{"compound": "Ca2N2Br", "space_group": "C2/c", "method": "r2SCAN", "shortest Ca–neighbor distance in the first coordination shell [Å]": 2.236, "largest Ca–ligand distance in the first coordination shell [Å]": 2.710}